Simulation summary

Task: estimate the r2SCAN meta-GGA result for LaMg11Ni (C2/m, #12).
Answer: width of the hyperbolic region 0.00 eV and average imaginary part of the interband relative permittivity (800–2500 nm) 53